r2SCAN meta-GGA gives ScRhAu (P6_3/mmc, #194) a dNN(Sc–Rh) of 2.65 Å and a nearest-neighbour spacing d(Au–Au) of 2.75 Å.
Stillinger-Weber (force field) gives Hg2SeTe (P3m1, #156) (uniaxially strained by +2.25% along [1-100]) a lowest Γ-point phonon frequency excluding acoustic modes (imaginary reported as negative) of 27.68 cm^-1.